First-principles data

formula	symmetry	method	highest polar LO phonon frequency [1/cm]
nalipoite (NaLi₂PO₄)	-	r2SCAN meta-GGA	1135
Cu₂MgSiSe₃S	#8	r2SCAN meta-GGA	487
MgMnF6	R-3	r²SCAN+U and HSE06	743
CuInHfSeS₂	#63	r2SCAN meta-GGA	304
Bi₃CoO₇	#40	r²SCAN+U	590
Ag₂CdGeS₄	#121	r2SCAN meta-GGA	392
Cu₂Ta₄O₁₁	#15	r2SCAN meta-GGA	896
Sm₄O₄Se₃	#38	r2SCAN meta-GGA	533